Calculated properties

r²SCAN+rVV10 predicts that the (110) facet of orthorhombic Sr5In2P6 (space group Pbam) (terminated by a half-occupied layer of Sr over P, from the bulk band edges) has a valence band maximum below the vacuum level of 2.71 eV. r²SCAN+U predicts that monoclinic potassium tetrafluorocobaltate(II) (space group C2/m) (at 300 K) has a phonon thermal conductivity along the a axis of 2.2 W/m·K, a κL,b of 2.3 W/m·K and a c-axis lattice thermal conductivity of 1.6 W/m·K.